Simulation summary

We ran r2SCAN meta-GGA on AcBa2I2LaO4 (Amm2) and found that its unit cell volume (Z = 2) is 534.8 Å³ and its volume per atom is 26.74 Å³.